Computed values

crystal, space group, functional, result, observed
Fe5Co4, I4/mmm, r²SCAN, modulus of rigidity (G) 110 GPa; Young modulus 279 GPa, -
β-copper(II) niobate, -, r²SCAN, modulus of rigidity (G) 67.2 GPa; Young modulus 172 GPa; Poisson coefficient 0.28; volumetric mass density 5.64 g/cm^3; inverse volume compressibility 130 GPa; elastic anisotropy (universal index) 0.15, CuNb2O6 (phase not stated): density = 5.6 g/cm³
Mn2Pd4InSb, #166, r²SCAN, modulus of rigidity (G) 28 GPa; Young modulus 77 GPa, -
ZnSc6S5, #12, r²SCAN, modulus of rigidity (G) 61.6 GPa; Young modulus 152 GPa; Poisson coefficient 0.23; volumetric mass density 3.79 g/cm^3; inverse volume compressibility 95.3 GPa; elastic anisotropy (universal index) 0.59, -
orthorhombic dysprosium orthoaluminate, -, r²SCAN, modulus of rigidity (G) 127 GPa; Young modulus 317 GPa, -
Ca2YSnO, P4/mmm, r²SCAN, modulus of rigidity (G) 49.3 GPa; Young modulus 120 GPa; Poisson coefficient 0.21; volumetric mass density 4.61 g/cm^3; inverse volume compressibility 69.7 GPa; elastic anisotropy (universal index) 0.06, -
LaY7Sc2, Immm, r²SCAN, modulus of rigidity (G) 24.5 GPa; Young modulus 60.4 GPa; Poisson coefficient 0.23; volumetric mass density 4.38 g/cm^3; inverse volume compressibility 37.6 GPa; elastic anisotropy (universal index) 0.22, -
MnMo6Te6, #12, r2SCAN+rVV10, modulus of rigidity (G) 19.4 GPa; Young modulus 49.9 GPa; Poisson coefficient 0.28; volumetric mass density 7.16 g/cm^3; inverse volume compressibility 29.0 GPa; elastic anisotropy (universal index) 7.9, -